{"compound": "Al2Pt2LaMg", "space_group": "P-3m1", "method": "SevenNet-l3i5 (machine-learned potential)", "wavenumber of the lowest-lying optical phonon at the Brillouin zone centre (negative if imaginary) [1/cm]": 60.58}
{"compound": "Ti4MoC5", "space_group": "I4/m", "method": "GGA-PBEsol", "wavenumber of the lowest-lying optical phonon at the Brillouin zone centre (negative if imaginary) [1/cm]": 228.4, "e-ph resistivity at 300 K (I ∥ ab) [uOhm cm]": 27.11, "c-axis ρe-ph at 300 K [uOhm cm]": 30.01, "λep": 0.503, "mean free path le of conduction electrons at 300 K [nm]": 5.606}
{"compound": "Hg3MgS2Te2", "space_group": "Pm", "system": "+1.6% biaxial strain in the (001) plane", "method": "GGA-PBEsol", "wavenumber of the lowest-lying optical phonon at the Brillouin zone centre (negative if imaginary) [1/cm]": 16.76}
{"compound": "PdCaP", "space_group": "P63/mmc", "method": "GGA-PBEsol", "wavenumber of the lowest-lying optical phonon at the Brillouin zone centre (negative if imaginary) [1/cm]": 74.20}
{"compound": "beta-cristobalite silicon dioxide", "space_group": "I-42d", "system": "+4.5% shear strain between [110] and [001]", "method": "non-SCC DFTB (tight binding)", "wavenumber of the lowest-lying optical phonon at the Brillouin zone centre (negative if imaginary) [1/cm]": 126.1}
{"compound": "Cu2AgAsO4", "space_group": "Pmn21", "method": "MACE-MPA-0 (machine-learned potential)", "wavenumber of the lowest-lying optical phonon at the Brillouin zone centre (negative if imaginary) [1/cm]": 45.61}
{"compound": "Pt3Mo", "space_group": "I4/mmm", "method": "HSE", "wavenumber of the lowest-lying optical phonon at the Brillouin zone centre (negative if imaginary) [1/cm]": 122.5}
{"compound": "ordered In0.8Al0.2N", "space_group": "R3m", "method": "GGA-PBEsol", "wavenumber of the lowest-lying optical phonon at the Brillouin zone centre (negative if imaginary) [1/cm]": 53.87}